{"compound": "monoclinic BaCuGe(130)", "space_group": "C2/m, no. 12", "method": "r²SCAN", "vacuum work function [eV]": 2.86}
{"compound": "rhombohedral KIrF6", "space_group": "R-3, no. 148", "method": "r²SCAN", "nearest-neighbour Ir–F distance [Å]": 1.89, "nearest-neighbour K–F distance [Å]": 2.84}
{"compound": "Ca3Cd2Ga", "space_group": "P-3m1", "method": "r²SCAN", "mean Ca Bader volume [Å^3]": 15.5, "mean Cd Bader volume [Å^3]": 37.1, "mean Ga Bader volume [Å^3]": 38.4}
{"compound": "orthorhombic RbHfF5", "space_group": "Cmce, no. 64", "method": "r²SCAN", "maximum polar-mode LO frequency ωLO [cm-1]": 590}
{"compound": "tetragonal ZrNi2P2", "space_group": "I4/mmm, no. 139", "method": "r²SCAN", "shear modulus of elasticity [GPa]": 64.9, "E-modulus [GPa]": 175, "Poisson ratio": 0.35, "volumetric mass density [g/cm³]": 6.97, "bulk modulus of elasticity [GPa]": 189, "universal anisotropy factor AU": 0.54}
{"compound": "monoclinic La8Co2Ru", "space_group": "C2/m, no. 12", "method": "r²SCAN", "absolute value of the nuclear quadrupole coupling constant of ruthenium [MHz]": 41.8, "highest zero-field quadrupole resonance frequency of the Ru nuclei [MHz]": 11.4}
{"compound": "cubic TiPdGe", "space_group": "F-43m, no. 216", "system": "temperature: 300", "method": "Boltzmann equation in PET-MAD, on a structure that the potential relaxed and DFT didn't", "orientationally averaged κph at T = 300 K from the BTE with MLIP force constants [W m⁻¹ K⁻¹]": 21.70, "lattice contribution to the thermal conductivity at 300 K, maximum over all directions (Boltzmann transport, machine-learnt potential) [W m⁻¹ K⁻¹]": 21.70, "smallest eigenvalue of κ_lat (ML potential, phonon BTE, T = 300 K) [W m⁻¹ K⁻¹]": 21.70, "lattice thermal conductivity anisotropy ratio κ_max/κ_min at 300 K (BTE, machine-learned potential)": 1.00, "mean phonon thermal conductivity κph at 300 K for isotopically pure material (Boltzmann transport, machine-learned force field) [W m⁻¹ K⁻¹]": 22.99, "average fractional linewidth Γ/ω at T = 300 K from the phonon BTE with an ML potential [%]": 0.40}
{"compound": "orthorhombic ordered Hf0.5Ti0.5Si", "space_group": "Pmc2_1, no. 26", "method": "r²SCAN", "interband ε2 at 3 eV": 15, "interband ε2 at 5 eV": 13}